We ran MACE-MPA-0 (machine-learned potential) on PbCs2O2 (P-1) and found that its unit cell volume is 607.0 Å³ and its number of atoms in the cell is 20. When C3H6N2S (P21/c) is calculated with PET-OMAD-S+D3(BJ) (machine-learned potential), the unit cell volume is 826.8 Å³ and the number of formula units Z is 8. We ran r2SCAN+D3(BJ)-ATM on KGaO2 (potassium metagallate) (P63/mmc) and found that its unit cell volume is 95.53 Å³ and its number of atoms in the cell is 8. When NiW2Hf3Si3 (Amm2) is calculated with r2SCAN meta-GGA, the volume of the conventional unit cell (Z = 2) is 283.7 Å³. When InCoFeTi (F-43m) is calculated with vdW-DF2, the cell volume (Z = 4) is 236.3 Å³ and the volume per atom is 14.77 Å³. We ran r2SCAN+U on Cs4BaPu3O12 (R-3) and found that its unit cell volume (hexagonal axes) is 1098 Å³, its number of atoms in the cell is 60 and its volume per atom is 18.30 Å³. We ran r2SCAN meta-GGA on Cu3CaLi2 (P6/mmm) and found that its unit cell volume is 95.64 Å³ and its number of atoms in the cell is 6. When Cd2P3Cl (C2/c) is calculated with r2SCANh, the volume of the unit cell (Z = 4) is 541.4 Å³.